First-principles data

Formula, Symmetry, Case, Functional, Result, lab value
TiFeCoSi, F-43m, -, PBEsol+DMFT, electronic specific-heat coefficient γ 23.364 mJ/(mol K²), -
Pd2NiSi4, C2/m, -0.8% uniaxial strain along [100], PBEsol+DMFT, electronic specific-heat coefficient γ 5.600 mJ/(mol K²), -
La3Pt3Al8, "C2/m, monoclinic", -, r2SCAN, E_hull 90 meV/atom; E_coh 4.97 eV/atom; Fermi-level density of states 0.45 per eV per atom; unenhanced Sommerfeld coefficient γ 14.7 mJ/(mol K²); density 7.31 g/cm^3; formation enthalpy with spin-orbit coupling -0.856 eV/atom, -
half-Heusler TaRuSb, -, -, r2SCAN, lattice vibrational entropy at 50 K 7.5 J/(mol K); lattice vibrational entropy at 100 K 30.0 J/(mol K); lattice vibrational entropy at 200 K 69.6 J/(mol K); lattice vibrational entropy at 298 K 96.9 J/(mol K); lattice vibrational entropy at 600 K 147.6 J/(mol K); lattice vibrational entropy at 1000 K 185.4 J/(mol K), -
MgRuCo2C, P4/mmm, -, PBEsol+DMFT, electronic specific-heat coefficient γ 28.465 mJ/(mol K²), -
Mn2CoRh9, "P4/mmm, tetragonal", -, r2SCAN, E_hull 20 meV/atom; E_coh 5.15 eV/atom; Fermi-level density of states 0.98 per eV per atom; unenhanced Sommerfeld coefficient γ 27.8 mJ/(mol K²); density 11.19 g/cm^3, -
TaNi12Ge3, P4/mmm, -, r2SCAN, E_hull 0.0 meV/atom; E_coh 4.98 eV/atom; Fermi-level density of states 0.22 per eV per atom; unenhanced Sommerfeld coefficient γ 8.2 mJ/(mol K²); density 10.15 g/cm^3; formation enthalpy with spin-orbit coupling -0.270 eV/atom, -
Na2ScTiS4, P2/m, -, PBEsol+DMFT, electronic specific-heat coefficient γ 26.816 mJ/(mol K²), -
NbMo2Co3, P-6m2, -, PBEsol+DMFT, electronic specific-heat coefficient γ 32.700 mJ/(mol K²), -
InBi, F-43m, -, r2SCAN, mean linear thermal expansivity at room temperature 4.370 ppm/K; macroscopic Grüneisen parameter at room temperature 0.451; C_P(T = 300 K) 49.02 J/(mol K); entropy at 298.15 K 100.88 J/(mol K), "InBi (B10 tetragonal, P4/nmm): linear thermal expansion coefficient 61 10⁻⁶/K (in the basal plane, 293 K), Grüneisen parameter 0.6 (298 K, approximate value)"
Be2PN3, Cmc21, -, r2SCAN, lattice vibrational entropy at 50 K 0.0 J/(mol K); lattice vibrational entropy at 100 K 2.4 J/(mol K); lattice vibrational entropy at 200 K 17.4 J/(mol K); lattice vibrational entropy at 298 K 40.2 J/(mol K); lattice vibrational entropy at 600 K 109.2 J/(mol K); lattice vibrational entropy at 1000 K 175.8 J/(mol K), -
SrPt2Zn9, I41/amd, -, r2SCAN, E_hull 0.0 meV/atom; E_coh 2.63 eV/atom; Fermi-level density of states 0.51 per eV per atom; unenhanced Sommerfeld coefficient γ 14.4 mJ/(mol K²); density 9.08 g/cm^3; formation enthalpy with spin-orbit coupling -0.421 eV/atom, -